Simulation summary

Hf3TiC4 [Cmmm] | DFT-r2SCAN | CIE 1976 lightness 72 | redness (a*) 1 | b* value 3 | chroma C* 4
Hf2ZrCN2 [P3m1], +3% axial strain in the [11-20] direction | DFT-r2SCAN | volume 12.3 Å³/atom